DFT results

Formula	Symmetry	Functional	Result
Bi₂SeI	R3̄m	r²SCAN	plasmonic quality factor −ε1/ε2 at 633 nm 0.00; reflectance at 633 nm 40 %; luminous transmittance in daylight (10 nm film) 32 %
YPdSi3	I4mm	r2SCAN with the coupling to phonons	Sommerfeld constant γ from r2SCAN 6.63 mJ/(mol K²)
WFe₂Co₃Al₄	R3̄m	r²SCAN	D_calc 8.09 g cm⁻³; signed distance to the hull of all other phases (positive above) 55 meV/atom; cohesive energy 4.92 eV atom⁻¹; DOS at EF 0.30 per eV per atom
NiSb2	Pnnm	r²SCAN	width of the photon-energy range with indefinite permittivity 0.00 eV; chroma C* 0.00; CIELAB L* 84; a* 0.00; CIELAB b* 0.00; smallest principal plasma frequency ħω_p 4.42 eV